Crystal	Space group	Theory	Remark	Result	experiment
barium vanadium molybdenum oxide (Ba₂VMoO₆)	Fm3̄m	DFT (r2SCAN)	-	site magnetic moment (max.) 1.58 μB; magnetic polarization J 0.00 T; spin polarization ratio at the Fermi energy (absolute value) 0.00 %; magnetic energy difference ΔE = E_other − E_FM (lowest-energy other order) -156 meV per magnetic atom	-
vanadium iron silicide (VFe₆Si₆)	Immm	DFT (r2SCAN)	the magnetic order is undecided	site magnetic moment (max.) 2.19 μB; magnetic polarization J 0.00 T; spin polarization ratio at the Fermi energy (absolute value) 0.00 %; magnetic energy difference ΔE = E_other − E_FM (lowest-energy other order) -3 meV per magnetic atom	-
yttrium hafnium silicide (Y₂HfSi)	I4/mmm	DFT (r2SCAN)	-	site magnetic moment (max.) 0.38 μB; magnetic polarization J 0.00 T; spin polarization ratio at the Fermi energy (absolute value) 0.00 %; magnetic energy difference ΔE = E_other − E_FM (lowest-energy other order) -10 meV per magnetic atom	-
tungsten iron boride (W₂FeB₂)	P4/mbm	DFT (r2SCAN)	-	site magnetic moment (max.) 2.39 μB; magnetic polarization J 0.00 T; spin polarization ratio at the Fermi energy (absolute value) 0.00 %; magnetic energy difference ΔE = E_other − E_FM (lowest-energy other order) -64 meV per magnetic atom	-
iron selenide (FeSe)	P4/nmm	DFT (r2SCAN)	-	site magnetic moment (max.) 3.07 μB; magnetic polarization J 0.00 T; magnetic energy difference ΔE = E_other − E_FM (lowest-energy other order) -336 meV per magnetic atom	-
Nb₂Fe₃Co intermetallic	P6₃/mmc	DFT (r2SCAN)	-	site magnetic moment (max.) 2.62 μB; magnetic polarization J 1.27 T; spin polarization ratio at the Fermi energy (absolute value) 18 %; magnetic energy difference ΔE = E_other − E_FM (lowest-energy other order) 4 meV per magnetic atom	-
Co₃Zn₅ intermetallic	Cmmm	DFT (r2SCAN)	-	site magnetic moment (max.) 1.66 μB; magnetic polarization J 0.53 T; spin polarization ratio at the Fermi energy (absolute value) 1 %; magnetic energy difference ΔE = E_other − E_FM (lowest-energy other order) 5 meV per magnetic atom	-
GeV₂O₆	P4₂/mnm	r2SCAN+U	-	site magnetic moment (max.) 0.81 μB; magnetic polarization J 0.00 T; magnetic energy difference ΔE = E_other − E_FM (lowest-energy other order) -9 meV per magnetic atom	-
iron molybdenum oxide (Fe₄Mo₃O₁₄)	I4̄2m	r2SCAN+U	-	site magnetic moment (max.) 3.93 μB; magnetic polarization J 0.00 T; magnetic energy difference ΔE = E_other − E_FM (lowest-energy other order) -158 meV per magnetic atom	-
MnCo₂Cu₂Be₂Ga	P4/mmm	DFT (r2SCAN)	the magnetic order is undecided	site magnetic moment (max.) 2.93 μB; magnetic polarization J 0.00 T; spin polarization ratio at the Fermi energy (absolute value) 0.00 %; magnetic energy difference ΔE = E_other − E_FM (lowest-energy other order) -2 meV per magnetic atom	-
UPd5Al2	I4/mmm	DFT (r2SCAN)	the magnetic order is undecided	site magnetic moment (max.) 2.31 μB; magnetic polarization J 0.23 T; spin polarization ratio at the Fermi energy (absolute value) 66 %; magnetic energy difference ΔE = E_other − E_FM (lowest-energy other order) 0.0 meV per magnetic atom	-
nickel gallium oxide (NiGa₁₂O₁₉)	P1	DFT (r2SCAN)	the magnetic order is undecided	site magnetic moment (max.) 1.64 μB; magnetic polarization J 0.07 T; magnetic energy difference ΔE = E_other − E_FM (lowest-energy other order) 0.0 meV per magnetic atom	-
Cr2CoGa	P-3m1	DFT (r2SCAN)	-	site magnetic moment (max.) 3.07 μB; magnetic polarization J 0.09 T; spin polarization ratio at the Fermi energy (absolute value) 23 %	Cr2CoGa (phase not stated): saturation magnetisation = 0.0528 T (possibly incomplete atomic order)
calcium tantalum tungsten carbide (CaTaWC)	Amm2	DFT (r2SCAN)	-	site magnetic moment (max.) 0.07 μB; magnetic polarization J 0.01 T; spin polarization ratio at the Fermi energy (absolute value) 8 %; magnetic energy difference ΔE = E_other − E_FM (lowest-energy other order) 60 meV per magnetic atom	-
Mn2WO6	Cm	r2SCAN+U	the magnetic order is undecided	site magnetic moment (max.) 3.32 μB; magnetic polarization J 0.76 T	-
terbium iron silicide (Tb₂FeSi₂)	C2/m	DFT (r2SCAN)	4f moments left out	site magnetic moment (max.) 2.43 μB; magnetic polarization J 0.00 T; spin polarization ratio at the Fermi energy (absolute value) 0.00 %; magnetic energy difference ΔE = E_other − E_FM (lowest-energy other order) -75 meV per magnetic atom	-